Computed values

Calculations on the Cr-Au compound CrAu$_{5}$ (C2/m) ([001] axis strained uniaxially by +2%) with PBEsol yield a maximum first-shell bond length around gold of 2.906 Å and an average lateral strain of -0.708 %.